According to hybrid DFT (HSE06), zinc-blende GaP [F-43m] has a calculated Eg^dir of 2.90 eV. Experimentally, GaP (F-43m) has a smallest direct gap of 2.88 eV (0 K, optical absorption).
According to hybrid DFT (HSE06), Ba3Nb2O9Sr [P63/m] has a calculated Eg^dir of 5.18 eV.
According to DFT-PBE, CuF6Ga [P21/c] has a calculated Eg^dir of 1.01 eV.
According to hybrid DFT (HSE06), NaSbO2 [C2/c] has a calculated Eg^dir of 2.72 eV, a density of 4.47 g/cm3 and an energy relative to the most stable decomposition products of 19 meV atom⁻¹.